r2SCAN run on Y4InSnO (Cmcm) finished: plasma frequency = 1.69 eV, v_F,rms = 2.03 ×10⁵ m/s, ρ_0 × λ = 38.5 ×10⁻¹⁶ Ω m², smallest principal plasma frequency = 1.54 eV, largest intraband plasma frequency = 1.92 eV, best-axis ρλ = 31.1 ×10⁻¹⁶ Ω m²
r2SCAN run on Fe6MnV5 (Cmmm, No. 65) finished: V 3d contribution to N(E_F) in states per eV per V atom = 0.63, Mn 3d contribution to N(E_F) in states per eV per Mn atom = 0.44, Fe 3d contribution to N(E_F) in states per eV per Fe atom = 0.59